Mg2NiRhP2 (Ibam) / r2SCAN / volume of the unit cell 355.4 Å³ / number of atoms in the cell 24 / volume per atom 14.81 Å³
nickeline (NiAs) (P63/mmc) / PET-OMat-S (machine-learned potential) / unit cell volume (4 atoms) 57.49 Å³ / volume per atom 14.37 Å³
SrFeRhP2 (I-4m2) / LAK / volume of the conventional unit cell (10 atoms) 181.3 Å³
orthorhombic CuHfKS<sub>3</sub> (Cmcm, no. 63) / HSE06 / cell volume 518.6 Å³ / number of atoms in the cell 24
orthorhombic B<sub>4</sub>Mo<sub>3</sub>Pt (Pmmm, no. 47) / PBEsol / cell volume V 82.04 Å³ / number of atoms in the cell 8 / volume per atom 10.26 Å³
rhombohedral N<sub>3</sub>Na / LDA / cell volume (hexagonal axes, 12 atoms) 158.5 Å³
AuSbSn2O6 (Pmm2) / MACE-MPA-0 (machine-learned potential) / conventional cell volume (Z = 1) 139.8 Å³
Sc4AgRh3 (Im-3m) / PBEsol / cell volume V (16 atoms) 270.5 Å³
cubic CuSn<sub>2</sub> (Fm-3m, no. 225) / PBE+D3(BJ) / unit-cell volume 262.9 Å³ / number of formula units Z 4 / volume per atom 21.91 Å³
1T-HfS2 (P-3m1) / vdW-DF-cx / unit cell volume (Z = 1) 65.54 Å³ / volume per atom 21.85 Å³
rhombohedral MoN<sub>2</sub>Ti (R3m, no. 160) / PBEsol / cell volume V (hexagonal axes, Z = 3) 140.9 Å³
alpha-Sr2VO4 (I4/mmm) / r2SCAN+U / unit cell volume (14 atoms) 187.5 Å³
orthorhombic Ga<sub>2</sub>LaZn<sub>5</sub> (Immm, no. 71) / r2SCAN+D3(BJ)-ATM / volume of the conventional unit cell 281.1 Å³ / number of atoms in the cell 16 / volume per atom 17.57 Å³
FeO4 (I-42m) / r2SCAN+D3(BJ) / unit cell volume (Z = 2) 130.1 Å³ / volume per atom 13.01 Å³
SnGeSi2O8 (P1) / PBE / volume of the conventional unit cell (12 atoms) 181.7 Å³ / volume per atom 15.14 Å³
tetragonal Pt<sub>6</sub>ScY (P4/mmm, no. 123) / r2SCAN / volume of the conventional unit cell (Z = 1) 131.8 Å³